Computed values

We ran r2SCAN with HSE06 band edges on a v_O center in SnGeO4 (Cmmm, no. 65) (4i site at (0, 0.32, 0), under the growth conditions most favorable for the defect) and found that its formation energy with Fermi level in mid gap is -0.53 eV. We ran r2SCAN on TaFeCoGa (F-43m, no. 216) and found that its mean Bader basin volume (Ta) is 13.7 Å³, its mean Bader basin volume (Fe) is 12.7 Å³, its mean Bader basin volume (Co) is 12.8 Å³ and its mean Bader basin volume (Ga) is 12.8 Å³.